Calculated properties

formula, space group, theory, result
monoclinic Si4Ta2TiZr, "Pm, monoclinic", GGA-PBEsol, cell volume 123.1 Å³; number of formula units Z 1; volume per atom 15.39 Å³
orthorhombic BaCd3O4, "Cmmm, orthorhombic", GGA-PBEsol, conventional cell volume (16 atoms) 281.1 Å³
HfO2, P42/nmc, GGA-PBEsol, unit-cell volume 64.74 Å³; number of formula units Z 2
orthorhombic Al3GaTa4Zr4, "Amm2, orthorhombic", SOGGA11, unit cell volume 477.9 Å³; number of formula units Z 2
tetragonal ClGa4La3, "I4/mcm, tetragonal", GGA-PBE, unit cell volume 773.8 Å³; number of atoms in the cell 32; volume per atom 24.18 Å³
Sr2YTaO6, I4/m, r²SCAN, unit cell volume 282.4 Å³; number of atoms in the cell 20
LuRhO3, Pca21, r²SCAN, cell volume V (20 atoms) 231.8 Å³
AlCl3, Pm-3m, SevenNet-l3i5 (machine-learned potential), volume of the unit cell (Z = 1) 105.9 Å³; volume per atom 26.47 Å³